Computed values

A Pd atom occupying a Si site in a-N57.14Si42.86 (averaged over sites, Fermi level at the valence band maximum, referenced to fcc Pd and bulk elemental Si) was studied in r²SCAN (remark: the same calculation in HSE06 failed its lab check in oxides; a learned potential made the glass), where its formation energy (charge +1) equals 6.35 eV, its formation energy (charge 0) equals 6.28 eV, its formation energy (charge -1) equals 6.87 eV, its formation energy (charge -2) equals 8.29 eV and its formation energy (charge -3) equals 10.82 eV.

Within r2SCAN+rVV10, orthorhombic Pd2B(110) on an orthorhombic KAs(001) substrate (remark: this method failed a lab check: work of separation) is found to have a work of separation of 1.35 J/m².

BaMgCdCl6 [No. 163] was studied in r2SCAN+rVV10, where its hole mass (in the ab plane) equals 7.2 m_e and its hole mass (along c) equals 17 m_e.

Within HSE06 + spin-orbit coupling, electrons in cubic cesium trichlorostannate is found to have a highest power factor over relaxation time (with a coefficient of at least 100 microvolt per K, 300 K) of 1.5 ×10¹⁰ W/(m K² s) and a highest power factor over relaxation time (with a coefficient of at least 100 microvolt per K, 600 K) of 7.3 ×10¹⁰ W/(m K² s).

Cs3SmSb2O6 [No. 164] was studied in r²SCAN (remark: 4f levels left out), where its computed least direct gap equals 3.26 eV, its computed band gap with spin-orbit coupling equals 3.19 eV and its computed least direct gap with spin-orbit coupling equals 3.21 eV.

Within r2SCAN+rVV10, Cmcm YSi(010) on Fm-3m Cu(100), fit 4 is found to have a work of separation of 2.18 J/m², a shortest distance across of 2.56 Å and a contact potential of -2.11 eV.

AgAuAl2O4 [No. 187] was studied in PET-MAD-S 1.6 (machine-learned potential), where its shear modulus (Hill average) equals 67.44 GPa, its Young's modulus (Hill average) equals 178.5 GPa, its elastic constant C11 equals 301.1 GPa, its elastic constant C12 equals 90.96 GPa, its elastic constant C13 equals 71.18 GPa and its elastic constant C33 equals 464.1 GPa.

Within r²SCAN, SrPdAl6 [P4/mmm] is found to have a mean Bader basin volume (Sr) of 19.3 Å³, a mean Bader basin volume (Pd) of 33.9 Å³ and a mean Bader basin volume (Al) of 17.8 Å³.

Within r2SCAN+U, NiInO3 [No. 161] is found to have a formation energy of -1.39 eV per atom.

Mn2CuMoO6 [R3] was studied in PBEsol, where its formation energy equals -1.51 eV per atom.

Within PET-OMat-S (machine-learned potential), Sc4BiSe3 [No. 47] (remark: without LO-TO splitting) is found to have a highest zone-center phonon of 263 cm⁻¹.

Within GW (G0W0 from r2SCAN), Ag2AlF5 [No. 71] is found to have a computed least direct gap of 4.93 eV, a quasiparticle weight at valence top of 0.78, a quasiparticle weight at conduction bottom of 0.85, a computed band gap with spin-orbit coupling of 4.79 eV and a computed least direct gap with spin-orbit coupling of 4.87 eV.